Simulation summary

formula; space group; theory; result
CaTi4O8; P-1; r2SCAN+DMFT at 600 K, paramagnetic; "maximum root-mean-square z component of the instantaneous local moment in DMFT 1.34 Bohr magnetons; maximum persistent local magnetic moment along one axis in the paramagnetic state (DMFT) 0.94 Bohr magnetons"
Mn4N3; #139; PBEsol+DMFT at 600 K, paramagnetic; "maximum root-mean-square z component of the instantaneous local moment in DMFT 4.17 Bohr magnetons; maximum persistent local magnetic moment along one axis in the paramagnetic state (DMFT) 4.04 Bohr magnetons; gap in the paramagnetic DMFT spectral function 0.0 eV"